r2SCAN+rVV10 predicts that CsAuAmSe3 (Cmcm) has a centroid of the occupied Am 5f PDOS (EF = 0) of -1.06 eV, a 4p-projected electron count per Se site in the occupied bands of 4.5 and a centroid of the occupied Se 4p PDOS (EF = 0) of -2.39 eV.

r²SCAN predicts that Ag2BiSbSe4 (I-4m2) has a centroid of the occupied Sb 5s PDOS (EF = 0) of -9.02 eV, a 5p-projected electron count per Sb site in the occupied bands of 2.5, a 4p-projected electron count per Se site in the occupied bands of 4.6 and a centroid of the occupied Se 4p PDOS (EF = 0) of -3.21 eV.

r2SCAN+rVV10 predicts that In2TiTa2Se6 (C2/m) has a centroid of the occupied Ta 5d PDOS (EF = 0) of -3.02 eV, a 4p-projected electron count per Se site in the occupied bands of 4.5 and a centroid of the occupied Se 4p PDOS (EF = 0) of -3.62 eV.

r2SCAN+rVV10 predicts that K2Tl2Te2S (C2/m) has a centroid of the occupied Te 5s PDOS (EF = 0) of -10.83 eV, a 5p-projected electron count per Te site in the occupied bands of 4.6, a centroid of the occupied Te 5p PDOS (EF = 0) of -2.08 eV, a 3p-projected electron count per S site in the occupied bands of 4.9 and a centroid of the occupied S 3p PDOS (EF = 0) of -2.37 eV.

r2SCAN+rVV10 predicts that BiMnSn2Se5 (Cmc2_1) has a centroid of the occupied Sn 5s PDOS (EF = 0) of -5.73 eV, a 5p-projected electron count per Sn site in the occupied bands of 1.9, a 4p-projected electron count per Se site in the occupied bands of 4.5 and a centroid of the occupied Se 4p PDOS (EF = 0) of -2.53 eV.